Simulation summary

Within PBEsol, HgCd2Te3 (space group P-4m2) is found to have a cell volume of 411.2 Å³ and a number of atoms in the cell of 12. SnHfLaNaO6 (space group I-4) was studied in r2SCAN, where its unit cell volume equals 260.6 Å³, its number of atoms in the cell equals 20 and its volume per atom equals 13.03 Å³. Within r²SCAN+rVV10, PbCaF6 (space group R-3) is found to have a conventional cell volume (hexagonal axes) of 371.8 Å³, a number of formula units Z of 3 and a volume per atom of 15.49 Å³. Within EAM (force field), Co5AgPd (space group P21/m) is found to have a volume of the conventional unit cell (Z = 2) of 178.2 Å³. delafossite GaCuO2 (space group R-3m) was studied in r2SCAN, where its cell volume V (hexagonal axes, 12 atoms) equals 130.6 Å³ and its volume per atom equals 10.89 Å³. Os2CsO6 (space group Fd-3m) was studied in MACE-MPA-0 (machine-learned potential), where its unit-cell volume (Z = 8) equals 1089 Å³. Within OFR2, SnNi2Zr2 (space group Cmmm) is found to have a unit cell volume of 172.6 Å³ and a number of atoms in the cell of 10. Within r2SCAN, PdSrBr6 (space group R-3) is found to have a unit cell volume (hexagonal axes, Z = 3) of 738.0 Å³.